compound, symmetry, functional, result
Sb8Te3Se3, C2/m, PET-OMAD-S+D3(BJ) (machine-learned potential), conventional cell volume 769.2 Å³; number of formula units Z 2
macedonite (lead titanium oxide), -, optB86b-vdW, conventional cell volume 63.85 Å³; number of atoms in the cell 5
BiSc2Sb, P63/mmc, r2SCAN meta-GGA, conventional cell volume (Z = 2) 212.9 Å³; volume per atom 26.61 Å³
IrPtGe2, Pmc21, r2SCAN meta-GGA, conventional cell volume 127.6 Å³; number of formula units Z 2